1. Y3Pd3InAl2 (Amm2): r2SCAN meta-GGA real part of the dielectric function at 633 nm -0.86, ε_2 at 633 nm 14
2. nickel(II) molybdate (Cmcm): r2SCAN+U shifted to the HSE06 gap optical absorption edge at 1 μm⁻¹ (direct transitions only) 4.79 eV, calculated blueshift of the absorption onset from the bandgap 0.13 eV, optical absorption edge at 10 μm⁻¹ (direct transitions only) 4.91 eV, absorption coefficient at 589 nm from direct transitions 0.00 per μm, photovoltaic efficiency limit of a 0.5 μm film from direct optical transitions 0.0 %
3. Ga4Bi3As (P-43m): r2SCAN+rVV10 average volume per atom 29.1 Å3/atom
4. ZnSnAs2 (P-4m2), holes: r2SCAN + SOC (remark: The undoped crystal's own electrons and holes change the coefficient by 10 μV/K or more up to 10¹⁸ per cm³ at 300 K, up to 10¹⁹ at 600 K and up to 10²⁰ at 900 K, and the second set's often at heavier doping and lower temperature too. Those values, of which some even have their sign reversed, hang on the gap, and on giving electrons and holes the same relaxation time. r2SCAN usually makes a gap too narrow. HSE06 gives these bands a gap of 0.42 eV) maximum power factor per unit relaxation time (PF/τ) at 300 K 8.1 ×10¹⁰ W/(m K² s), maximum power factor per unit relaxation time (PF/τ) at 600 K 29 ×10¹⁰ W/(m K² s), maximum power factor per unit relaxation time (PF/τ) at 900 K 58 ×10¹⁰ W/(m K² s)
5. glassy GeO2, Ru at the Ge position (RuGe): HSE06 hybrid DFT (remark: this method missed its lab check; a learned potential made the glass) standard deviation of the vertical +2 → +1 trap level above the valence band edge, taken over sites 0.28 eV, standard deviation of the vertical +1 → 0 trap level above the valence band edge, taken over sites 0.19 eV, standard deviation of the vertical 0 → +1 trap level above the valence band edge, taken over sites 0.58 eV, standard deviation of the vertical -1 → 0 trap level above the valence band edge, taken over sites 0.52 eV, standard deviation of the vertical -2 → -1 trap level above the valence band edge, taken over sites 0.77 eV
6. SrAl2Se4 (Cccm), La on Sr's site, in the growth that favours it most: r2SCAN+rVV10 with HSE06 band edges (remark: further charges may be stable) midgap formation energy -0.03 eV
7. MgZn2Se3 (Cmc21), (010)-oriented surface: r2SCAN meta-GGA γ_surf 0.41 J m-2
8. La2VNiO6 (R-3): DFT (PBEsol) (remark: not the ground state) N(E) within ~0.2 eV of E_F 0.569 states/eV per atom, spin polarization near the Fermi level 40.89 %, maximum spin magnetic moment on a single atom 1.354 Bohr magnetons
9. yttrium molybdate (Pba2), O-site vacancy (VO), 4c site (0.01, 0.37, 0.43): r2SCAN with HSE06 band edges (remark: further charges may be stable) (2+/+) level relative to the valence band maximum 2.90 eV, (2+/+) level's depth below the conduction band minimum 2.13 eV, (+/0) level relative to the valence band maximum 4.19 eV, (+/0) level's depth below the conduction band minimum 0.84 eV
10. AlBAs2 (R3m), under uniaxial strain of -1% in the [1-100] direction: CHGNet 0.3.0 (machine-learned potential) energy difference ΔE with respect to the unstrained lattice 0.530 meV/atom, stress along the uniaxial loading direction (positive for tension) -0.885 GPa
11. Ba3Cr2O8 (C2), neutral Ba vacancy, site 4c at 0.21 0.98 0.62, Ba-rich: r2SCAN+U total moment difference (final − initial) -2 Bohr magnetons
12. V3Ge2C2 (P63/mmc), spin-restricted: r2SCAN meta-GGA enthalpy of formation -0.41 eV per atom
13. CsGaH4 (P42/nmc): r2SCAN + SOC hole-band spin splitting 0.00 meV, valence-band spin-splitting constant 0.00 eV Å, conduction-band spin splitting 0.00 meV, SOC-induced spin-splitting parameter α (conduction band) 0.00 eV Å
14. hexagonal AuSn(10-10)/cubic ZrRu(100) interface, lattice match 3: r2SCAN+rVV10 work of separation 2.93 J m-2, closest atomic contact across the interface 2.63 Å, work function difference (AuSn minus ZrRu) 0.321 eV
15. CsNbS3 (P21/m): r2SCAN+rVV10 effective hole mass parallel to b 0.48 m0, hole effective mass at 3° from the a axis 1.6 m0, hole effective mass m_h* at 3° from the (001) normal 3.9 m0
16. Cu2HfAs2 (P-3m1): PET-OMat-S (machine-learned potential) average volume per atom 17.2 Å3/atom
17. W3Nb (Cmcm): PET-OMAD-S (machine-learned potential) lowest zone-centre optic mode frequency (negative when imaginary) 137.4 cm⁻¹
18. Rh2Zn13 (P-1): r2SCAN meta-GGA Zn–Zn nearest-neighbor distance 2.49 Å, Rh–Zn nearest-neighbor distance 2.55 Å
19. C13H14O4 (P-1): r2SCAN+rVV10 shifted to the HSE06 gap optical absorption edge at 1 μm⁻¹ (direct transitions only) 5.94 eV, calculated blueshift of the absorption onset from the bandgap 0.05 eV, optical absorption edge at 10 μm⁻¹ (direct transitions only) 6.34 eV, absorption coefficient at 589 nm from direct transitions 0.00 per μm, photovoltaic efficiency limit of a 0.5 μm film from direct optical transitions 0.0 %
20. Ga7AlAs8 (F-43m), holes in the valence band: r2SCAN + SOC thermopower at 600 K for a doping level of 1e+18 cm⁻³ 558 μV/K, thermopower at 600 K for a doping level of 1e+19 cm⁻³ 362 μV/K, thermopower at 600 K for a doping level of 1e+20 cm⁻³ 187 μV/K, thermopower at 600 K for a doping level of 1e+21 cm⁻³ 79 μV/K
21. Na3Ca3GaSb4 (P63mc): r2SCAN+rVV10 centre of gravity of the occupied Sb 5p states with respect to the top of the valence band -1.91 eV
22. NaBaSbS3 (P21/c): r2SCAN+rVV10 elastic stiffness constant C46 2.8 GPa
23. Cu5PdNi2 (I4/mmm): DFT (PBEsol) average volume per atom 11.5 Å3/atom
24. Y3RuSn3 (C2/m): r2SCAN meta-GGA elastic stiffness constant C11 143 GPa, elastic stiffness constant C12 57.7 GPa, elastic stiffness constant C13 43.4 GPa, elastic stiffness constant C22 115 GPa, elastic stiffness constant C23 69.9 GPa, elastic stiffness constant C33 130 GPa